orthorhombic CrRu6Pd2 (Immm, no. 71) by MS-B86bl (remark: doubtful: it includes the strain energy of another functional's geometry) => energy of mixing from CrRu8 and CrPd8 in the I4/mmm structure 46.37 meV/atom
tetragonal Cu4MnSe4 (I-42m, no. 121) by PET-OMat-S (machine-learned potential) => shear modulus (Hill average) 21.78 GPa, Young's modulus (Hill average) 58.46 GPa, elastic constant C11 81.47 GPa, elastic constant C12 48.47 GPa, elastic constant C13 52.24 GPa, elastic constant C33 87.67 GPa
orthorhombic BaThBr6 (Pmma, no. 51), n-type carriers by r²SCAN with spin–orbit coupling (remark: The electrons are so heavy that they may hop rather than move in bands, which the calculation assumes) => Seebeck coefficient at 300 K (doping 1e+18 per cm³) -720 μV/K, Seebeck coefficient at 300 K (doping 1e+19 per cm³) -522 μV/K, Seebeck coefficient at 300 K (doping 1e+20 per cm³) -324 μV/K, Seebeck coefficient at 300 K (doping 1e+21 per cm³) -132 μV/K
trigonal ZnRu2O6 (P321, no. 150), at 600 K by r²SCAN => median free path (heat carriers) 32 nm, median speed (heat carriers) 3.8 km/s, median lifetime (heat carriers) 8.3 ps
trigonal Ta3TeIBr6 (P3m1, no. 156) by r²SCAN+rVV10 shifted to the HSE06 gap => refractive index at 589 nm (across c) 2.40, refractive index at 589 nm (along c) 2.98
monoclinic Fe3OF5 (Pm, no. 6) by r²SCAN+U => formation energy -2.4 eV per atom
tetragonal ordered Mg0.4Hg0.2Zn0.4Se (I-4m2, no. 119) by r²SCAN => lattice constant a 4.144 Å, lattice constant c 29.57 Å, density 5.066 g/cm³, mean distance to the nearest neighbour 2.519 Å
BaCa(CO3)2 (P21/m), interstitial Ca by r²SCAN with HSE06 band edges (remark: further charges may be stable) => zero phonon line (hole capture at charge +1) 3.53 eV, relaxation energy (hole capture at charge +1) 2.26 eV, emission peak if radiative (hole capture at charge +1) 1.27 eV, emission width at 300 K (hole capture at charge +1) 1.09 eV
amorphous hafnium barium oxide (Ba/(Hf+Ba) = 0.1) by r²SCAN+rVV10 (remark: a learned potential made the glass; this method failed its lab check; its conductivities tend to be low) => Allen-Feldman thermal conductivity (100 K) 0.394 W/(m K), Allen-Feldman thermal conductivity (150 K) 0.532 W/(m K), Allen-Feldman thermal conductivity (200 K) 0.638 W/(m K), Allen-Feldman thermal conductivity (250 K) 0.714 W/(m K), Allen-Feldman thermal conductivity (400 K) 0.838 W/(m K), Allen-Feldman thermal conductivity (500 K) 0.877 W/(m K)
monoclinic Y3FeAg (P2_1/m, no. 11) by r²SCAN => field gradient Vzz (Fe) -3.70 ×10²¹ V/m², field gradient's asymmetry (Fe) 0.26, field gradient Vzz (Ag) 5.02 ×10²¹ V/m², field gradient's asymmetry (Ag) 0.84
tetragonal BaCaSi (P4/nmm, no. 129) by r²SCAN => nearest neighbours (Ca–Si) 3.06 Å, nearest neighbours (Ba–Si) 3.32 Å
monoclinic CuFeBr2Cl2 (C2, no. 5) by r²SCAN+U+rVV10 => electron density of states mass 4.8 m_e, effective density of conduction states at 300 K 2.7e+20 per cm³, distance to the next conduction band of its spin 0.14 eV, hole mass 9.8 m_e, hole density of states mass 12 m_e, effective density of valence states at 300 K 1e+21 per cm³